Formula	Space group	Case	Theory	Result
Ti3Cr2C2N3	I4mm, #107	under an applied pressure of 4 GPa	vdW-DF2	DOS within ~0.2 eV of EF 0.419 states/eV per atom; spin polarization ratio near the Fermi energy 11.01 %; maximum spin magnetic moment on a single atom 2.519 μB
Ca2MgGa3	R-3m, #166	-	DFT-PBEsol	DOS within ~0.2 eV of EF 0.465 states/eV per atom; intraband plasma frequency ωp (isotropic average) 6.131 eV; in-plane Drude plasma frequency 6.748 eV; c-axis unscreened plasma energy 4.656 eV; ρ0λ averaged over transport directions 11.32 10⁻¹⁶ Ω m²; in-plane ρλ product 9.969 10⁻¹⁶ Ω m²
BaAg2AlS4	I222	-	DFT (LDA)	DOS within ~0.2 eV of EF 0.376 states/eV per atom
Y2In	P6_3/mmc, #194	[1-100] axis strained uniaxially by -1.2%	DFT-HSE06	DOS within ~0.2 eV of EF 1.054 states/eV per atom; energy difference ΔE with respect to the unstrained lattice 0.605 meV per atom; axial stress under uniaxial loading (tensile positive) -0.678 GPa